First-principles data

| formula | space group | system | theory | result |
|---|---|---|---|---|
| CrPt4Ag3 | I4/mmm | - | PBEsol+DMFT | largest long-lived d-shell local moment in the paramagnetic state 3.616 Bohr magnetons; largest instantaneous d-shell moment m_inst 3.831 Bohr magnetons |
| InCu₂AgCo₂ | P6̄m2, #187 | - | PBEsol+DMFT | largest long-lived d-shell local moment in the paramagnetic state 1.299 Bohr magnetons; largest instantaneous d-shell moment m_inst 1.725 Bohr magnetons; QP mass enhancement 3.660 |
| CrCu₂SiSe₄ | Fmm2, #42 | - | PBEsol+DMFT | largest long-lived d-shell local moment in the paramagnetic state 4.442 Bohr magnetons; largest instantaneous d-shell moment m_inst 4.510 Bohr magnetons |
| HfMoWN3 | Imm2 | - | PBEsol+DMFT | largest long-lived d-shell local moment in the paramagnetic state 0.170 Bohr magnetons; largest instantaneous d-shell moment m_inst 1.681 Bohr magnetons; QP mass enhancement 1.090 |
| Ti6O | P-31m | -3.6% biaxial strain in the (11-20) plane, other dimensions held | PBEsol+DMFT | largest long-lived d-shell local moment in the paramagnetic state 0.107 Bohr magnetons; largest instantaneous d-shell moment m_inst 1.646 Bohr magnetons; QP mass enhancement 1.211 |
| Pd₆SbTe₂ | I4mm, #107 | - | PBEsol+DMFT | largest long-lived d-shell local moment in the paramagnetic state 0.029 Bohr magnetons; largest instantaneous d-shell moment m_inst 0.720 Bohr magnetons; QP mass enhancement 1.040 |
| InV₄C₂As | P6̄m2, #187 | - | PBEsol+DMFT | largest long-lived d-shell local moment in the paramagnetic state 0.203 Bohr magnetons; largest instantaneous d-shell moment m_inst 1.813 Bohr magnetons; QP mass enhancement 1.226 |
| CoMnGe | I4mm, #107 | - | PBEsol+DMFT | largest long-lived d-shell local moment in the paramagnetic state 2.458 Bohr magnetons; largest instantaneous d-shell moment m_inst 2.924 Bohr magnetons |